Compound  Symmetry  Theory  Result
NdScSi  No. 139  MACE-MPA-0 (machine-learned potential)  unit cell volume 291.4 Å³; number of formula units Z 4
cubic La$_2$O$_3$  No. 206  MACE-MPA-0 (machine-learned potential)  unit cell volume 1481 Å³; number of formula units Z 16; volume per atom 18.51 Å³
Cu2Al2SeS3  C2  r2SCAN  unit cell volume 305.9 Å³; number of atoms in the cell 16; volume per atom 19.12 Å³
UAs$_2$  No. 129  r2SCAN  unit cell volume (Z = 2) 130.9 Å³; volume per atom 21.82 Å³
LuTiNbAl  Pmm2  PET-MAD-S 1.6 (machine-learned potential)  unit cell volume (Z = 1) 77.72 Å³
ordered K$_{0.5}$Li$_{0.5}$Ta$_{0.5}$Nb$_{0.5}$O$_3$  No. 146  PBEsol  unit cell volume (hexagonal axes, 30 atoms) 393.0 Å³
SrCaO2  R-3m  PW91  unit cell volume (hexagonal axes) 189.5 Å³; number of atoms in the cell 12
fluorite TiO$_2$  No. 225  MS1  unit cell volume 112.1 Å³; number of atoms in the cell 12